We ran HSE06 with spin–orbit coupling on holes in Mg3Zr2TiN6 (C2/m) and found that its absolute Seebeck coefficient S(T = 900 K) at doping level N = 1e+18 cm⁻³ is 740 μV K⁻¹, its absolute Seebeck coefficient S(T = 900 K) at doping level N = 1e+19 cm⁻³ is 542 μV K⁻¹, its absolute Seebeck coefficient S(T = 900 K) at doping level N = 1e+20 cm⁻³ is 347 μV K⁻¹ and its absolute Seebeck coefficient S(T = 900 K) at doping level N = 1e+21 cm⁻³ is 167 μV K⁻¹. We ran r²SCAN with spin–orbit coupling on holes in Bi₂CaBa₃O₉ (P3̄m1, no. 164) (remark: The undoped crystal's own electrons and holes change the coefficient by 10 μV/K or more up to 10¹⁹ per cm³ at 600 K and up to 10²⁰ at 900 K, and the second set's often at heavier doping and lower temperature too. Those values, of which some even have their sign reversed, hang on the gap, and on giving electrons and holes the same relaxation time. r2SCAN usually makes a gap too narrow. HSE06 gives these bands a gap of 1.38 eV) and found that its absolute Seebeck coefficient S(T = 900 K) at doping level N = 1e+18 cm⁻³ is -221 μV K⁻¹, its absolute Seebeck coefficient S(T = 900 K) at doping level N = 1e+19 cm⁻³ is -87 μV K⁻¹, its absolute Seebeck coefficient S(T = 900 K) at doping level N = 1e+20 cm⁻³ is 411 μV K⁻¹ and its absolute Seebeck coefficient S(T = 900 K) at doping level N = 1e+21 cm⁻³ is 256 μV K⁻¹. We ran r²SCAN with spin–orbit coupling on holes in YbGa5 (I4/mmm) (remark: The undoped crystal's own electrons and holes change the coefficient by 10 μV/K or more up to 10²¹ per cm³ at 300 K, up to 10²¹ at 600 K and up to 10²¹ at 900 K, and the second set's often at heavier doping and lower temperature too. Those values, of which some even have their sign reversed, hang on the overlap, and on giving electrons and holes the same relaxation time. r2SCAN can close a real gap) and found that its absolute Seebeck coefficient S(T = 900 K) at doping level N = 1e+18 cm⁻³ is -30 μV K⁻¹, its absolute Seebeck coefficient S(T = 900 K) at doping level N = 1e+19 cm⁻³ is -30 μV K⁻¹, its absolute Seebeck coefficient S(T = 900 K) at doping level N = 1e+20 cm⁻³ is -31 μV K⁻¹ and its absolute Seebeck coefficient S(T = 900 K) at doping level N = 1e+21 cm⁻³ is -37 μV K⁻¹. We ran r²SCAN with spin–orbit coupling on conduction electrons in BiSe₂ (C2/m, no. 12) (remark: The undoped crystal's own electrons and holes change the coefficient by 10 μV/K or more up to 10¹⁸ per cm³ at 600 K and up to 10¹⁹ at 900 K, and the second set's often at heavier doping and lower temperature too. Those values hang on the gap, and on giving electrons and holes the same relaxation time. r2SCAN usually makes a gap too narrow. HSE06 gives these bands a gap of 0.70 eV) and found that its absolute Seebeck coefficient S(T = 900 K) at doping level N = 1e+18 cm⁻³ is -39 μV K⁻¹, its absolute Seebeck coefficient S(T = 900 K) at doping level N = 1e+19 cm⁻³ is -303 μV K⁻¹, its absolute Seebeck coefficient S(T = 900 K) at doping level N = 1e+20 cm⁻³ is -228 μV K⁻¹ and its absolute Seebeck coefficient S(T = 900 K) at doping level N = 1e+21 cm⁻³ is -85 μV K⁻¹. We ran HSE06 with spin–orbit coupling on holes in Sr3InRhO6 (R-3c) and found that its absolute Seebeck coefficient S(T = 900 K) at doping level N = 1e+18 cm⁻³ is 811 μV K⁻¹, its absolute Seebeck coefficient S(T = 900 K) at doping level N = 1e+19 cm⁻³ is 613 μV K⁻¹, its absolute Seebeck coefficient S(T = 900 K) at doping level N = 1e+20 cm⁻³ is 414 μV K⁻¹ and its absolute Seebeck coefficient S(T = 900 K) at doping level N = 1e+21 cm⁻³ is 215 μV K⁻¹. We ran HSE06 with spin–orbit coupling on holes in NiTa₂S₅ (Cmcm, no. 63) and found that its absolute Seebeck coefficient S(T = 900 K) at doping level N = 1e+18 cm⁻³ is 39 μV K⁻¹, its absolute Seebeck coefficient S(T = 900 K) at doping level N = 1e+19 cm⁻³ is 126 μV K⁻¹, its absolute Seebeck coefficient S(T = 900 K) at doping level N = 1e+20 cm⁻³ is 220 μV K⁻¹ and its absolute Seebeck coefficient S(T = 900 K) at doping level N = 1e+21 cm⁻³ is 56 μV K⁻¹. When holes in PrAsO4 (I41/a) is calculated with r²SCAN with spin–orbit coupling (remark: The holes are so heavy that they may hop rather than move in bands, which the calculation assumes), the absolute Seebeck coefficient S(T = 900 K) at doping level N = 1e+18 cm⁻³ is 902 μV K⁻¹, the absolute Seebeck coefficient S(T = 900 K) at doping level N = 1e+19 cm⁻³ is 704 μV K⁻¹, the absolute Seebeck coefficient S(T = 900 K) at doping level N = 1e+20 cm⁻³ is 506 μV K⁻¹ and the absolute Seebeck coefficient S(T = 900 K) at doping level N = 1e+21 cm⁻³ is 308 μV K⁻¹. When conduction electrons in BeCN₂ (I4̄2d, no. 122) is calculated with r²SCAN with spin–orbit coupling, the absolute Seebeck coefficient S(T = 900 K) at doping level N = 1e+18 cm⁻³ is -712 μV K⁻¹, the absolute Seebeck coefficient S(T = 900 K) at doping level N = 1e+19 cm⁻³ is -514 μV K⁻¹, the absolute Seebeck coefficient S(T = 900 K) at doping level N = 1e+20 cm⁻³ is -320 μV K⁻¹ and the absolute Seebeck coefficient S(T = 900 K) at doping level N = 1e+21 cm⁻³ is -148 μV K⁻¹. When conduction electrons in CoPS (Pbca, no. 61) is calculated with HSE06 with spin–orbit coupling, the absolute Seebeck coefficient S(T = 900 K) at doping level N = 1e+18 cm⁻³ is -788 μV K⁻¹, the absolute Seebeck coefficient S(T = 900 K) at doping level N = 1e+19 cm⁻³ is -589 μV K⁻¹, the absolute Seebeck coefficient S(T = 900 K) at doping level N = 1e+20 cm⁻³ is -394 μV K⁻¹ and the absolute Seebeck coefficient S(T = 900 K) at doping level N = 1e+21 cm⁻³ is -214 μV K⁻¹. We ran r²SCAN with spin–orbit coupling on conduction electrons in Ca₅B₃O₉F (Cm, no. 8) and found that its absolute Seebeck coefficient S(T = 900 K) at doping level N = 1e+18 cm⁻³ is -573 μV K⁻¹, its absolute Seebeck coefficient S(T = 900 K) at doping level N = 1e+19 cm⁻³ is -376 μV K⁻¹, its absolute Seebeck coefficient S(T = 900 K) at doping level N = 1e+20 cm⁻³ is -188 μV K⁻¹ and its absolute Seebeck coefficient S(T = 900 K) at doping level N = 1e+21 cm⁻³ is -48 μV K⁻¹. We ran HSE06 with spin–orbit coupling on conduction electrons in Bi₂SrO₆ (P3̄1m, no. 162) and found that its absolute Seebeck coefficient S(T = 900 K) at doping level N = 1e+18 cm⁻³ is -528 μV K⁻¹, its absolute Seebeck coefficient S(T = 900 K) at doping level N = 1e+19 cm⁻³ is -332 μV K⁻¹ and its absolute Seebeck coefficient S(T = 900 K) at doping level N = 1e+20 cm⁻³ is -152 μV K⁻¹. We ran r²SCAN with spin–orbit coupling on holes in alpha-HIO₃ and found that its absolute Seebeck coefficient S(T = 900 K) at doping level N = 1e+18 cm⁻³ is 811 μV K⁻¹, its absolute Seebeck coefficient S(T = 900 K) at doping level N = 1e+19 cm⁻³ is 613 μV K⁻¹, its absolute Seebeck coefficient S(T = 900 K) at doping level N = 1e+20 cm⁻³ is 415 μV K⁻¹ and its absolute Seebeck coefficient S(T = 900 K) at doping level N = 1e+21 cm⁻³ is 219 μV K⁻¹. We ran r²SCAN with spin–orbit coupling on holes in AlZnNa₂F₇ (Imma, no. 74) and found that its absolute Seebeck coefficient S(T = 900 K) at doping level N = 1e+18 cm⁻³ is 772 μV K⁻¹, its absolute Seebeck coefficient S(T = 900 K) at doping level N = 1e+19 cm⁻³ is 574 μV K⁻¹, its absolute Seebeck coefficient S(T = 900 K) at doping level N = 1e+20 cm⁻³ is 375 μV K⁻¹ and its absolute Seebeck coefficient S(T = 900 K) at doping level N = 1e+21 cm⁻³ is 175 μV K⁻¹. We ran r²SCAN with spin–orbit coupling on conduction electrons in Sr₂Sb₂O₂Se₃ (C2/m, no. 12) (remark: The undoped crystal's own electrons and holes change the coefficient by 10 μV/K or more up to 10¹⁸ per cm³ at 900 K, and the second set's often at heavier doping and lower temperature too. Those values hang on the gap, and on giving electrons and holes the same relaxation time. r2SCAN usually makes a gap too narrow. HSE06 gives these bands a gap of 1.12 eV) and found that its absolute Seebeck coefficient S(T = 900 K) at doping level N = 1e+18 cm⁻³ is -517 μV K⁻¹, its absolute Seebeck coefficient S(T = 900 K) at doping level N = 1e+19 cm⁻³ is -462 μV K⁻¹, its absolute Seebeck coefficient S(T = 900 K) at doping level N = 1e+20 cm⁻³ is -272 μV K⁻¹ and its absolute Seebeck coefficient S(T = 900 K) at doping level N = 1e+21 cm⁻³ is -112 μV K⁻¹. When conduction electrons in In₂Se₅ (Cc, no. 9) is calculated with r²SCAN with spin–orbit coupling, the absolute Seebeck coefficient S(T = 900 K) at doping level N = 1e+18 cm⁻³ is -553 μV K⁻¹, the absolute Seebeck coefficient S(T = 900 K) at doping level N = 1e+19 cm⁻³ is -358 μV K⁻¹, the absolute Seebeck coefficient S(T = 900 K) at doping level N = 1e+20 cm⁻³ is -189 μV K⁻¹ and the absolute Seebeck coefficient S(T = 900 K) at doping level N = 1e+21 cm⁻³ is -93 μV K⁻¹. When holes in BaTa2O6 (P-31m) is calculated with r²SCAN with spin–orbit coupling, the absolute Seebeck coefficient S(T = 900 K) at doping level N = 1e+18 cm⁻³ is 747 μV K⁻¹, the absolute Seebeck coefficient S(T = 900 K) at doping level N = 1e+19 cm⁻³ is 549 μV K⁻¹, the absolute Seebeck coefficient S(T = 900 K) at doping level N = 1e+20 cm⁻³ is 356 μV K⁻¹ and the absolute Seebeck coefficient S(T = 900 K) at doping level N = 1e+21 cm⁻³ is 191 μV K⁻¹. We ran r²SCAN with spin–orbit coupling on holes in AuYGe (P6₃mc, no. 186) (remark: The undoped crystal's own electrons and holes change the coefficient by 10 μV/K or more up to 10²⁰ per cm³ at 300 K, up to 10²⁰ at 600 K and up to 10²⁰ at 900 K, and the second set's often at heavier doping and lower temperature too. Those values, of which some even have their sign reversed, hang on the overlap, and on giving electrons and holes the same relaxation time. r2SCAN can close a real gap. HSE06 gives these bands no gap) and found that its absolute Seebeck coefficient S(T = 900 K) at doping level N = 1e+18 cm⁻³ is -5 μV K⁻¹, its absolute Seebeck coefficient S(T = 900 K) at doping level N = 1e+19 cm⁻³ is -4 μV K⁻¹, its absolute Seebeck coefficient S(T = 900 K) at doping level N = 1e+20 cm⁻³ is 6 μV K⁻¹ and its absolute Seebeck coefficient S(T = 900 K) at doping level N = 1e+21 cm⁻³ is 42 μV K⁻¹. We ran HSE06 with spin–orbit coupling on electrons in orthorhombic ZnGeN2 (Pna21) and found that its absolute Seebeck coefficient S(T = 900 K) at doping level N = 1e+18 cm⁻³ is -444 μV K⁻¹, its absolute Seebeck coefficient S(T = 900 K) at doping level N = 1e+19 cm⁻³ is -251 μV K⁻¹ and its absolute Seebeck coefficient S(T = 900 K) at doping level N = 1e+20 cm⁻³ is -94 μV K⁻¹. When conduction electrons in Si₂CN₄ (Aea2, no. 41) is calculated with HSE06 with spin–orbit coupling, the absolute Seebeck coefficient S(T = 900 K) at doping level N = 1e+18 cm⁻³ is -727 μV K⁻¹, the absolute Seebeck coefficient S(T = 900 K) at doping level N = 1e+19 cm⁻³ is -529 μV K⁻¹, the absolute Seebeck coefficient S(T = 900 K) at doping level N = 1e+20 cm⁻³ is -334 μV K⁻¹ and the absolute Seebeck coefficient S(T = 900 K) at doping level N = 1e+21 cm⁻³ is -158 μV K⁻¹. We ran r²SCAN with spin–orbit coupling on holes in Ca₂CN₂F₂ (P3̄m1, no. 164) (remark: The holes are so heavy that they may hop rather than move in bands, which the calculation assumes) and found that its absolute Seebeck coefficient S(T = 900 K) at doping level N = 1e+18 cm⁻³ is 876 μV K⁻¹, its absolute Seebeck coefficient S(T = 900 K) at doping level N = 1e+19 cm⁻³ is 678 μV K⁻¹, its absolute Seebeck coefficient S(T = 900 K) at doping level N = 1e+20 cm⁻³ is 479 μV K⁻¹ and its absolute Seebeck coefficient S(T = 900 K) at doping level N = 1e+21 cm⁻³ is 281 μV K⁻¹. When conduction electrons in ZrIn₃Y₃Se₈ (R3̄m, no. 166) is calculated with r²SCAN with spin–orbit coupling (remark: The undoped crystal's own electrons and holes change the coefficient by 10 μV/K or more up to 10¹⁸ per cm³ at 300 K, up to 10¹⁹ at 600 K and up to 10²⁰ at 900 K, and the second set's often at heavier doping and lower temperature too. Those values, of which some even have their sign reversed, hang on the gap, and on giving electrons and holes the same relaxation time. r2SCAN usually makes a gap too narrow. HSE06 gives these bands a gap of 0.48 eV), the absolute Seebeck coefficient S(T = 900 K) at doping level N = 1e+18 cm⁻³ is 94 μV K⁻¹, the absolute Seebeck coefficient S(T = 900 K) at doping level N = 1e+19 cm⁻³ is 39 μV K⁻¹, the absolute Seebeck coefficient S(T = 900 K) at doping level N = 1e+20 cm⁻³ is -208 μV K⁻¹ and the absolute Seebeck coefficient S(T = 900 K) at doping level N = 1e+21 cm⁻³ is -113 μV K⁻¹. We ran HSE06 with spin–orbit coupling on holes in β-Zr₂O₉P₂ and found that its absolute Seebeck coefficient S(T = 900 K) at doping level N = 1e+18 cm⁻³ is 816 μV K⁻¹, its absolute Seebeck coefficient S(T = 900 K) at doping level N = 1e+19 cm⁻³ is 618 μV K⁻¹, its absolute Seebeck coefficient S(T = 900 K) at doping level N = 1e+20 cm⁻³ is 420 μV K⁻¹ and its absolute Seebeck coefficient S(T = 900 K) at doping level N = 1e+21 cm⁻³ is 225 μV K⁻¹. When holes in ZrSrSe₃ (Pnma, no. 62) is calculated with HSE06 with spin–orbit coupling, the absolute Seebeck coefficient S(T = 900 K) at doping level N = 1e+18 cm⁻³ is 294 μV K⁻¹, the absolute Seebeck coefficient S(T = 900 K) at doping level N = 1e+19 cm⁻³ is 352 μV K⁻¹, the absolute Seebeck coefficient S(T = 900 K) at doping level N = 1e+20 cm⁻³ is 181 μV K⁻¹ and the absolute Seebeck coefficient S(T = 900 K) at doping level N = 1e+21 cm⁻³ is 66 μV K⁻¹. We ran HSE06 with spin–orbit coupling on conduction electrons in Ba₈As₅F (I4̄, no. 82) and found that its absolute Seebeck coefficient S(T = 900 K) at doping level N = 1e+18 cm⁻³ is -573 μV K⁻¹, its absolute Seebeck coefficient S(T = 900 K) at doping level N = 1e+19 cm⁻³ is -377 μV K⁻¹, its absolute Seebeck coefficient S(T = 900 K) at doping level N = 1e+20 cm⁻³ is -196 μV K⁻¹ and its absolute Seebeck coefficient S(T = 900 K) at doping level N = 1e+21 cm⁻³ is -75 μV K⁻¹.